Computed values

gadolinium rubidium thallium sulfide Gd3RbTl2S6 (space group C2/m) by B1WC (remark: doubtful: it includes the strain energy of another functional's geometry) -> energy relative to the composition-weighted average of GdTlS2 and GdRbS2 in their R-3m forms -2.505 meV/atom